DFT results

Within r²SCAN, intermetallic Sc4ZrCo5 [P4/mmm] (remark: metallic, and in good metals electrons carry most of the heat) is found to have a K/μ of 1.59, a longitudinal wave velocity of 5.74 km/s, a shear wave velocity of 3.36 km/s, an average sound velocity of 3.72 km/s, a Debye temperature of 443 K and a minimum lattice contribution to the thermal conductivity of 1.1 W/mK. intermetallic Mg5ZnIn2 [I4/mmm] was studied in r²SCAN (remark: metallic, and in good metals electrons carry most of the heat), where its K/μ equals 2.28, its longitudinal wave velocity equals 4.25 km/s, its shear wave velocity equals 2.24 km/s, its average sound velocity equals 2.50 km/s, its Debye temperature equals 268 K and its minimum lattice contribution to the thermal conductivity equals 0.63 W/mK. Within r²SCAN, intermetallic PdPt4Cu [P4/mmm] (remark: metallic, and in good metals electrons carry most of the heat) is found to have a K/μ of 3.63, a longitudinal wave velocity of 4.23 km/s, a shear wave velocity of 1.90 km/s, an average sound velocity of 2.14 km/s, a Debye temperature of 261 K and a minimum lattice contribution to the thermal conductivity of 0.75 W/mK. C20H44Li2N4 [P-1] was studied in r2SCAN+rVV10, where its K/μ equals 2.33, its longitudinal wave velocity equals 4.02 km/s, its shear wave velocity equals 2.10 km/s, its average sound velocity equals 2.35 km/s, its Debye temperature equals 356 K and its minimum lattice contribution to the thermal conductivity equals 1.2 W/mK. Within r²SCAN, intermetallic Sc2Cu3Au [P4mm] (remark: metallic, and in good metals electrons carry most of the heat) is found to have a K/μ of 2.53, a longitudinal wave velocity of 4.61 km/s, a shear wave velocity of 2.34 km/s, an average sound velocity of 2.63 km/s, a Debye temperature of 312 K and a minimum lattice contribution to the thermal conductivity of 0.82 W/mK. Within r²SCAN, intermetallic Hf3Mo2Pd [Cmmm] (remark: metallic, and in good metals electrons carry most of the heat) is found to have a K/μ of 2.85, a longitudinal wave velocity of 4.34 km/s, a shear wave velocity of 2.13 km/s, an average sound velocity of 2.39 km/s, a Debye temperature of 271 K and a minimum lattice contribution to the thermal conductivity of 0.70 W/mK. the cesium erbium niobium bromide CsErNb6Br18 [P-31c] was studied in r2SCAN+rVV10, where its K/μ equals 1.52, its longitudinal wave velocity equals 3.06 km/s, its shear wave velocity equals 1.81 km/s, its average sound velocity equals 2.01 km/s, its Debye temperature equals 196 K and its minimum lattice contribution to the thermal conductivity equals 0.40 W/mK. the yttrium zinc sulfide Y6ZnS5 [C2/m] was studied in r²SCAN (remark: metallic, and in good metals electrons carry most of the heat), where its K/μ equals 1.59, its longitudinal wave velocity equals 5.72 km/s, its shear wave velocity equals 3.34 km/s, its average sound velocity equals 3.71 km/s, its Debye temperature equals 395 K and its minimum lattice contribution to the thermal conductivity equals 0.88 W/mK. the yttrium iron nickel phosphide YFeNiP2 [I-4m2] was studied in r²SCAN (remark: metallic, and in good metals electrons carry most of the heat), where its K/μ equals 1.44, its longitudinal wave velocity equals 6.61 km/s, its shear wave velocity equals 3.97 km/s, its average sound velocity equals 4.39 km/s, its Debye temperature equals 541 K and its minimum lattice contribution to the thermal conductivity equals 1.4 W/mK. NiFeTeO6 [P42nm] was studied in r2SCAN+U, where its K/μ equals 2.37, its longitudinal wave velocity equals 6.98 km/s, its shear wave velocity equals 3.63 km/s, its average sound velocity equals 4.06 km/s, its Debye temperature equals 551 K and its minimum lattice contribution to the thermal conductivity equals 1.6 W/mK. Within r²SCAN, intermetallic CrRu6Al5 [Cmmm] (remark: metallic, and in good metals electrons carry most of the heat) is found to have a K/μ of 1.95, a longitudinal wave velocity of 6.88 km/s, a shear wave velocity of 3.80 km/s, an average sound velocity of 4.23 km/s, a Debye temperature of 534 K and a minimum lattice contribution to the thermal conductivity of 1.4 W/mK. Within r²SCAN, intermetallic ScHfRhPt [F-43m] (remark: metallic, and in good metals electrons carry most of the heat) is found to have a K/μ of 4.20, a longitudinal wave velocity of 4.25 km/s, a shear wave velocity of 1.81 km/s, an average sound velocity of 2.04 km/s, a Debye temperature of 235 K and a minimum lattice contribution to the thermal conductivity of 0.65 W/mK. Within r²SCAN, intermetallic Ca4RhBi [C2/c] (remark: metallic, and in good metals electrons carry most of the heat) is found to have a K/μ of 2.38, a longitudinal wave velocity of 3.26 km/s, a shear wave velocity of 1.69 km/s, an average sound velocity of 1.89 km/s, a Debye temperature of 179 K and a minimum lattice contribution to the thermal conductivity of 0.37 W/mK. Within r²SCAN, intermetallic MoNiPt2 [I4/mmm] (remark: metallic, and in good metals electrons carry most of the heat) is found to have a K/μ of 2.27, a longitudinal wave velocity of 5.23 km/s, a shear wave velocity of 2.76 km/s, an average sound velocity of 3.08 km/s, a Debye temperature of 380 K and a minimum lattice contribution to the thermal conductivity of 1.0 W/mK. Fe3Co3Ge2 [Pmmm] was studied in r²SCAN (remark: metallic, and in good metals electrons carry most of the heat), where its K/μ equals 2.00, its longitudinal wave velocity equals 6.07 km/s, its shear wave velocity equals 3.32 km/s, its average sound velocity equals 3.71 km/s, its Debye temperature equals 487 K and its minimum lattice contribution to the thermal conductivity equals 1.4 W/mK. Within r2SCAN+rVV10, CaBiCuSe3 [P21/m] is found to have a K/μ of 2.29, a longitudinal wave velocity of 3.64 km/s, a shear wave velocity of 1.91 km/s, an average sound velocity of 2.14 km/s, a Debye temperature of 219 K and a minimum lattice contribution to the thermal conductivity of 0.49 W/mK. Within r²SCAN, Cs2NaCo(CN)6 [P21/c] is found to have a K/μ of 2.74, a longitudinal wave velocity of 3.46 km/s, a shear wave velocity of 1.71 km/s, an average sound velocity of 1.92 km/s, a Debye temperature of 213 K and a minimum lattice contribution to the thermal conductivity of 0.53 W/mK. Within r²SCAN, intermetallic Y2Ni2Zn [Immm] (remark: metallic, and in good metals electrons carry most of the heat) is found to have a K/μ of 2.71, a longitudinal wave velocity of 4.61 km/s, a shear wave velocity of 2.29 km/s, an average sound velocity of 2.57 km/s, a Debye temperature of 291 K and a minimum lattice contribution to the thermal conductivity of 0.74 W/mK. alpha-Na2S2 was studied in r²SCAN, where its K/μ equals 1.94, its longitudinal wave velocity equals 4.95 km/s, its shear wave velocity equals 2.74 km/s, its average sound velocity equals 3.05 km/s, its Debye temperature equals 323 K and its minimum lattice contribution to the thermal conductivity equals 0.73 W/mK. Within r²SCAN, BaCu8P4 [I4/m] (remark: metallic, and in good metals electrons carry most of the heat) is found to have a K/μ of 2.50, a longitudinal wave velocity of 4.92 km/s, a shear wave velocity of 2.51 km/s, an average sound velocity of 2.82 km/s, a Debye temperature of 339 K and a minimum lattice contribution to the thermal conductivity of 0.90 W/mK. intermetallic Zr4GaAl [P4/mcc] was studied in r²SCAN (remark: metallic, and in good metals electrons carry most of the heat), where its K/μ equals 1.97, its longitudinal wave velocity equals 5.43 km/s, its shear wave velocity equals 2.99 km/s, its average sound velocity equals 3.33 km/s, its Debye temperature equals 361 K and its minimum lattice contribution to the thermal conductivity equals 0.84 W/mK. the lanthanum ruthenium iridium boride La2Ru4IrB4 [Fmmm] was studied in r²SCAN (remark: metallic, and in good metals electrons carry most of the heat), where its K/μ equals 2.26, its longitudinal wave velocity equals 5.55 km/s, its shear wave velocity equals 2.93 km/s, its average sound velocity equals 3.27 km/s, its Debye temperature equals 401 K and its minimum lattice contribution to the thermal conductivity equals 1.1 W/mK. Within r²SCAN, LiHg3 [P63/mmc] (remark: metallic, and in good metals electrons carry most of the heat) is found to have a K/μ of 4.30, a longitudinal wave velocity of 1.86 km/s, a shear wave velocity of 0.79 km/s, an average sound velocity of 0.89 km/s, a Debye temperature of 95 K and a minimum lattice contribution to the thermal conductivity of 0.25 W/mK. Within r²SCAN, the lanthanum arsenide LaAs5 [P21/m] is found to have a K/μ of 1.83, a longitudinal wave velocity of 3.91 km/s, a shear wave velocity of 2.20 km/s, an average sound velocity of 2.45 km/s, a Debye temperature of 251 K and a minimum lattice contribution to the thermal conductivity of 0.55 W/mK. intermetallic Ca2Rh2In [C2/c] was studied in r²SCAN (remark: metallic, and in good metals electrons carry most of the heat), where its K/μ equals 2.50, its longitudinal wave velocity equals 4.25 km/s, its shear wave velocity equals 2.17 km/s, its average sound velocity equals 2.43 km/s, its Debye temperature equals 258 K and its minimum lattice contribution to the thermal conductivity equals 0.61 W/mK. the magnesium platinum bismuth phosphide MgPt7Bi2P2 [I4/mmm] was studied in r²SCAN (remark: metallic, and in good metals electrons carry most of the heat), where its K/μ equals 2.79, its longitudinal wave velocity equals 3.96 km/s, its shear wave velocity equals 1.95 km/s, its average sound velocity equals 2.19 km/s, its Debye temperature equals 245 K and its minimum lattice contribution to the thermal conductivity equals 0.62 W/mK. Within r2SCAN+rVV10, C3BiH9 [P-1] is found to have a K/μ of 2.33, a longitudinal wave velocity of 2.03 km/s, a shear wave velocity of 1.06 km/s, an average sound velocity of 1.19 km/s, a Debye temperature of 162 K and a minimum lattice contribution to the thermal conductivity of 0.49 W/mK. Within r2SCAN+rVV10, C26H24N2NiO2S4 [P-1] is found to have a K/μ of 2.40, a longitudinal wave velocity of 3.45 km/s, a shear wave velocity of 1.78 km/s, an average sound velocity of 2.00 km/s, a Debye temperature of 275 K and a minimum lattice contribution to the thermal conductivity of 0.83 W/mK. intermetallic Sc8CuAg2 [C2/m] was studied in r²SCAN (remark: metallic, and in good metals electrons carry most of the heat), where its K/μ equals 1.99, its longitudinal wave velocity equals 5.17 km/s, its shear wave velocity equals 2.84 km/s, its average sound velocity equals 3.16 km/s, its Debye temperature equals 338 K and its minimum lattice contribution to the thermal conductivity equals 0.78 W/mK. Within r²SCAN, CuGaTeS [Cc] is found to have a K/μ of 2.04, a longitudinal wave velocity of 4.55 km/s, a shear wave velocity of 2.48 km/s, an average sound velocity of 2.77 km/s, a Debye temperature of 291 K and a minimum lattice contribution to the thermal conductivity of 0.66 W/mK. intermetallic Zr2Ni3Sn2 [R3m] was studied in r²SCAN (remark: metallic, and in good metals electrons carry most of the heat), where its K/μ equals 2.53, its longitudinal wave velocity equals 5.09 km/s, its shear wave velocity equals 2.59 km/s, its average sound velocity equals 2.90 km/s, its Debye temperature equals 336 K and its minimum lattice contribution to the thermal conductivity equals 0.86 W/mK. CsK2PdF5 [P4/mbm] was studied in r²SCAN, where its K/μ equals 1.95, its longitudinal wave velocity equals 3.60 km/s, its shear wave velocity equals 1.99 km/s, its average sound velocity equals 2.21 km/s, its Debye temperature equals 249 K and its minimum lattice contribution to the thermal conductivity equals 0.60 W/mK.